DFT results

Sn₂HfO₆ (Cmmm, No. 65) was studied in r2SCAN+rVV10, where its volume of the conventional unit cell (Z = 4) equals 438.5 Å³ and its volume per atom equals 12.18 Å³.
La8SiGe7 (Cm) was studied in PET-MAD-S 1.6 (machine-learned potential), where its volume of the conventional unit cell equals 850.6 Å³ and its number of formula units Z equals 2.
fluorite-type HgF₂ was studied in DFT (PBEsol), where its volume of the conventional unit cell (12 atoms) equals 170.8 Å³.
C6H3Cl3 (C2/c) was studied in r2SCAN+D3(BJ), where its volume of the conventional unit cell equals 693.7 Å³, its number of atoms in the cell equals 48 and its volume per atom equals 14.45 Å³.
Zn₁₅Pt₂Sr₂ (R-3m, No. 166) was studied in DFT (r2SCAN), where its volume of the conventional unit cell (hexagonal axes) equals 938.8 Å³, its number of formula units Z equals 3 and its volume per atom equals 16.47 Å³.
Within hybrid DFT (HSE06), GaRuCl₆ (R-3, No. 148) is found to have a volume of the conventional unit cell (hexagonal axes) of 503.9 Å³, a number of formula units Z of 3 and a volume per atom of 21.00 Å³.
Mg4Pd5Au (P4/mmm) was studied in DFT (r2SCAN), where its volume of the conventional unit cell (Z = 1) equals 157.9 Å³.
RhRu₅Y₆ (Cmmm, No. 65) was studied in DFT (r2SCAN), where its volume of the conventional unit cell equals 469.4 Å³ and its number of atoms in the cell equals 24.
Within MS-B86bl, PtZrO₄ (I4₁md, No. 109) is found to have a volume of the conventional unit cell of 291.2 Å³, a number of atoms in the cell of 24 and a volume per atom of 12.13 Å³.
Within DFT (PBEsol), BiCs₂OF₅ (I4mm, No. 107) is found to have a volume of the conventional unit cell (Z = 2) of 405.2 Å³.
Mn₂CdPbF₈ (Cmmm, No. 65) was studied in r2SCAN+U, where its volume of the conventional unit cell equals 368.4 Å³ and its number of formula units Z equals 2.
Within hybrid DFT (HSE06), CdCu₂SiS₂Te₂ (C2, No. 5) is found to have a volume of the conventional unit cell of 376.4 Å³, a number of atoms in the cell of 16 and a volume per atom of 23.53 Å³.
Ca₃S₂Se (P-3m1, No. 164) was studied in DFT (r2SCAN), where its volume of the conventional unit cell (Z = 1) equals 145.1 Å³.
Within DFT (r2SCAN), Pt₂Ca₃Sr₂ (C2/m, No. 12) is found to have a volume of the conventional unit cell (14 atoms) of 439.2 Å³.
Within DFT (r2SCAN), TiHfP (Pnma, No. 62) is found to have a volume of the conventional unit cell (12 atoms) of 192.7 Å³ and a volume per atom of 16.06 Å³.
Within DFT (r2SCAN), antiperovskite Mn4N (Pm-3m) is found to have a volume of the conventional unit cell of 62.70 Å³, a number of atoms in the cell of 5 and a volume per atom of 12.54 Å³.
Within SevenNet-0 (machine-learned potential), NaZr2Cl6 (P-31m) is found to have a volume of the conventional unit cell (Z = 1) of 227.3 Å³.
Within AM05, wurtzite CdSe is found to have a volume of the conventional unit cell of 116.2 Å³ and a number of atoms in the cell of 4.
Zn₃Ba₂F₁₀ (C2/m, No. 12) was studied in DFT (r2SCAN), where its volume of the conventional unit cell equals 817.2 Å³ and its number of atoms in the cell equals 60.
WLa₂O₆ (P31c, No. 159) was studied in r2SCANh, where its volume of the conventional unit cell equals 238.3 Å³ and its number of formula units Z equals 2.
Al₂ScRb₃Sb₃H₃ (R3, No. 146) was studied in DFT (PBEsol), where its volume of the conventional unit cell (hexagonal axes, 36 atoms) equals 990.7 Å³.
Mo₂SmTlO₈ (P4/nnc, No. 126) was studied in DFT (r2SCAN), where its volume of the conventional unit cell (Z = 2) equals 371.5 Å³ and its volume per atom equals 15.48 Å³.
PtEr (Pnma, No. 62) was studied in DFT (PBEsol), where its volume of the conventional unit cell equals 170.3 Å³ and its number of atoms in the cell equals 8.
Within r2SCAN+rVV10, TaHf₂Si₂ (P4/mbm, No. 127) is found to have a volume of the conventional unit cell (10 atoms) of 169.7 Å³.